Simulation summary

| formula | space group | system | functional | result |
|---|---|---|---|---|
| ThK$_2$Br$_8$ | C2/m, #12 | - | hybrid DFT (HSE06) | calculated band gap 3.15 eV |
| Ge4 S1 Se1 Sn4 Te6 | P1̄ | - | hybrid DFT (HSE06) | calculated smallest direct gap 0.435 eV |
| Fe$_2$CoMn | P4/mmm, #123 | superlattice with 2/2 periodicity | DFT (r2SCAN) | net moment 2.16 μB/atom |
| YAuSi | P-6m2 | - | DFT (PBEsol) | elastic constant C13 86.15 GPa; elastic constant C33 73.44 GPa; elastic constant C44 63.69 GPa; Drude plasma energy (mean over directions) 4.953 eV; Drude plasma energy (in the basal plane) 3.842 eV; Drude plasma energy (along c) 6.638 eV |
| InAl7N8 | Cm | Dy on In's site | r²SCAN with HSE06 band edges | unpaired electrons outside 4f shells (charge +1) 1; unpaired electrons outside 4f shells (charge 0) 0.00 |
| ordered Hg$_{0.5}$Cd$_{0.5}$Te | P3m1, #156 | hydrogen at an interstitial site (H$_{i}$), under the most favorable growth conditions for the defect | r²SCAN+rVV10 with HSE06 band edges | formation energy with Fermi level in mid gap 1.38 eV |
| BiSm$_2$Tl$_3$Se$_6$ | C2/m, #12 | - | r²SCAN+rVV10 | volume 29.6 Å³/atom |
| C$_{20}$H$_5$F$_5$ | P-1, #2 | - | r²SCAN+rVV10 | calculated band gap 2.01 eV |